Q: What does HSE06+D3 give for HfS₂ [P6₃/mmc]?
A: The calculated minimum direct energy gap is 1.62 eV, the calculated band gap with SOC is 0.56 eV, the density ρ is 6.34 g/cm³ and the decomposition energy ΔE_d (compound minus competing phases) is 238 meV atom⁻¹.
Measurements on HfS2 (P-3m1) find a band gap of 1.96 eV (indirect). Measurements on HfS2 (hexagonal, P-3m1) find a density of 6.03 g/cm³ (theoretical density).

Q: What does GW (G0W0@r2SCAN) give for Cd2Ge2As3P [C2]?
A: The calculated minimum direct energy gap is 0.77 eV, the renormalisation factor Z at the valence-band maximum is 0.74, the Z_CBM is 0.76, the calculated band gap with SOC is 0.74 eV and the calculated minimum vertical band gap in the presence of SOC is 0.74 eV.

Q: What does r2SCAN+U give for PuTlNaCl₆ [P3̄1c]?
A: The calculated minimum direct energy gap is 1.35 eV and the calculated band gap with SOC is 1.37 eV.

Q: What does HSE06 give for VRb₂I₄Br₂ [C2/m]?
A: The calculated minimum direct energy gap is 1.09 eV.

Task: estimate the HSE06 result for VAs₃O₉ [Cc].
Answer: calculated minimum direct energy gap 3.43 eV

Q: What does HSE06 give for Sn₂Cs₂Te₃ [I2₁3]?
A: The calculated minimum direct energy gap is 1.28 eV and the calculated band gap with SOC is 0.98 eV.

Q: What does HSE06 give for ErSm₂K₃Te₆ [C2/m] (remark: 4f levels left out)?
A: The calculated minimum direct energy gap is 2.53 eV, the calculated band gap with SOC is 1.58 eV and the calculated minimum vertical band gap in the presence of SOC is 2.40 eV.

Task: estimate the HSE06 result for PuLaCs₂O₆ [Fm3̄m].
Answer: calculated minimum direct energy gap 3.06 eV